Calculated properties

| compound | space group | functional | remark | net moment per formula unit [μB] |
|---|---|---|---|---|
| Ni2Co3Rh | Amm2 | DFT (PBEsol) | - | 7.10 |
| GdB | Cmcm | r2SCAN meta-GGA | - | 0.00 |
| LuY2Fe9 | R-3m | N12 | another spin order may be lower | 17.15 |
| cubic Laves phase Pt2Eu | - | WC | - | 6.81 |
| Al3Fe4Mn5 | C2/m | r2SCAN meta-GGA | - | 27.80 |
| Zr2CO | C2/c | r2SCAN meta-GGA | - | 0.00 |
| Tl4WMoO8 | P1 | r2SCAN+rVV10 | - | 0.00 |
| NbTi3C4 | Cmmm | r2SCAN meta-GGA | - | 0.00 |
| BaAg2Bi2 | P4/nmm | r2SCAN meta-GGA | - | 0.00 |
| EuKPSe4 | P21/m | DFT (PBE) | in its own antiferromagnetic order | 0.00 |
| MnS2 | Pnma | DFT (PBE) | not the ground state | 2.57 |
| LiPdIn4 | I4/mcm | r2SCAN+rVV10 | - | 0.00 |